According to r²SCAN, rhombohedral aluminium fluoride has a volume of the unit cell (hexagonal axes) of 258.0 Å³ and a number of formula units Z of 6.

According to HSE, Pt2Cl5F3 (#8) has a volume of the unit cell of 397.2 Å³, a number of atoms in the cell of 20 and a volume per atom of 19.86 Å³.